Compound; Space group; Functional; Result
Nb8Al; Fmmm; DFT (r2SCAN); "principal component of the electric field gradient at the aluminum site 0.39 ×10²¹ V/m²; ηQ(Al) 0.61; size of the Al NMR quadrupolar coupling CQ 1.40 MHz; frequency of the uppermost Al NQR line 0.394 MHz"
Au6Zn8Ge; R-3; DFT (r2SCAN); "principal component of the electric field gradient at the germanium site 9.61 ×10²¹ V/m²; ηQ(Ge) 0.00; size of the Ge NMR quadrupolar coupling CQ 45.5 MHz; frequency of the uppermost Ge NQR line 7.59 MHz"